With r2SCAN, we obtain for Ni2LuLiB8 (No. 38) a cell volume V of 211.2 Å³, a number of formula units Z of 2 and a volume per atom of 8.800 Å³.

Calculations on NiCoZr2 (No. 38) with r2SCAN yield a cell volume V of 130.0 Å³, a number of formula units Z of 2 and a volume per atom of 16.25 Å³.

Calculations on TiSnO4 (No. 216) with AM05 yield a unit cell volume of 639.6 Å³, a number of formula units Z of 4 and a volume per atom of 26.65 Å³.

Calculations on 1T-CrSe2 with r2SCAN+rVV10 yield a unit cell volume of 60.75 Å³, a number of atoms in the cell of 3 and a volume per atom of 20.25 Å³.

With r2SCAN, we obtain for chalcopyrite TlAgSe2 a volume of the conventional unit cell (Z = 4) of 468.1 Å³.

With PET-OMat-S (machine-learned potential), we obtain for Co2Hf3Sc2 (No. 2) a cell volume V of 134.7 Å³ and a number of formula units Z of 1.

Calculations on Ir4Y5Ge10 (No. 127) with r2SCAN yield a conventional cell volume (38 atoms) of 727.3 Å³.

Calculations on VCo6Si4 (No. 187) with PBEsol yield a conventional cell volume of 123.7 Å³, a number of atoms in the cell of 11 and a volume per atom of 11.24 Å³.